crystal & symmetry & case & functional & remark & result \\
\hline
YRh₃P & I4mm & - & r2SCAN & - & L* (CIELAB colour) 80; a* (CIELAB colour) -1; CIELAB b* -2; CIELAB chroma 2 \\
Hf₅NiSn₃ & P6₃/mcm & (0001) facet, top layer Hf₃Sn₃, then Hf₂Ni and, on the other side, top layer Hf₂Ni, then Hf₃Sn₃ & r2SCAN & - & average surface energy 1.64 J/m^2; mean direction-averaged surface stress (tensile positive) 1.2 N/m \\
tetragonal rutile stannic oxide & - & zinc–gallium complex (Zn_Sn–Ga_Sn) & r2SCAN & the host may rearrange around Ga_Sn–Zn_Sn(-1) & E_bind (Ga_Sn[-] + Zn_Sn[0] → (Ga_Sn–Zn_Sn)[-], positive = bound) 0.21 eV \\
SrWON₂ & P1 & - & r2SCAN & - & energy above the hull (EAH) 13 meV/atom; E_coh 6.03 eV per atom; crystallographic density D_x 8.14 g/cm³; energy of formation including the spin-orbit interaction -1.579 eV per atom \\
Cu₄MnTe₄ & I-42m & - & r2SCAN & - & local magnetic moment on Mn 4.02 μB; local magnetic moment on Te -0.05 μB \\
SrNi & R-3m & - & r²SCAN+rVV10 & - & average partial charge on strontium by Bader partitioning 0.87 e; average partial charge on nickel by Bader partitioning -0.87 e \\
Tl₅Hg₂I₄Br₅ & I4/mcm & - & r²SCAN+rVV10 & - & energy above the hull (EAH) 0.0 meV/atom; E_coh 2.38 eV per atom; crystallographic density D_x 7.02 g/cm³; energy of formation including the spin-orbit interaction -0.672 eV per atom \\
Rh₆Sn₃B₂Bi₂ & P-62m & - & r2SCAN & - & V/N 16.9 Å3/atom \\
La₃Cu₂ & I4/mmm & - & SevenNet-l3i5 (machine-learned potential) & doubtful: it relaxed to a cell whose proportions differ from the given one's by over 8% & elastic constant C44 10.70 GPa; VRH Poisson's ratio 0.370; longitudinal wave velocity of the polycrystalline aggregate 2.977 km s⁻¹; transverse acoustic velocity v_T in polycrystalline form 1.351 km s⁻¹; Debye temperature from elastic constants 150.7 K \\
BaNiSn₂ & Cmmm & - & r2SCAN & - & mean Bader atomic volume of barium 27.1 Å3; mean Bader atomic volume of nickel 17.1 Å3; mean Bader atomic volume of tin 30.7 Å3 \\
Ce₃IBr₇ & P3m1 & - & HSE06 & - & calculated energy band gap 0.00 eV \\
Sc₄CoGe₈ & Pmm2 & - & r2SCAN & - & L* (CIELAB colour) 77; a* (CIELAB colour) 1; CIELAB b* -1; CIELAB chroma 1 \\
ordered TiGe₀.₅Si₁.₅ & C222₁ & - & r2SCAN & - & ρλ figure of merit along the worst transport axis 14.8 ×10⁻¹⁶ Ω m² \\
SnP₃O₉ & P-6c2 & - & r2SCAN & - & hydrostatic pressure coefficient of the energy gap -36.7 meV/GPa; calculated hydrostatic deformation potential of the gap (dE_g/dlnV) 0.90 eV; calculated direct-gap volume deformation potential a_V 0.93 eV; logarithmic derivative of the magnetic moment with respect to volume 1.37; inverse volume compressibility 24.6 GPa \\
PbZnSe₂ & - & 2D sheet, two layers, turned 180°, Se over a hollow & rev-vdW-DF2 & - & N(E) within ~0.2 eV of E_F 0.411 states/eV per atom; bilayer binding energy 0.519 J/m^2 \\
1,4-dichlorobenzene (C₆H₄Cl₂) & P2₁/c & - & r²SCAN+rVV10 & - & electron DOS effective mass 4.3 m_0; N_c at 300 K 2.2e+20 per cm³; energy separation to the next conduction band 0.00 eV; hole effective mass 6.4 m_0; m_dh* 14 m_0; valence band effective density of states N_v at 300 K 1.3e+21 per cm³ \\